Simulation summary

Compound	Space group	Theory	Energy above hull [meV/atom]	Cohesive energy [eV/atom]	States at Fermi level [per eV per atom]	Unenhanced Sommerfeld coefficient [mJ/(mol K²)]	Density [g/cm³]
ScMgNi	Cmcm	r²SCAN	5	3.78	0.63	4.44	3.81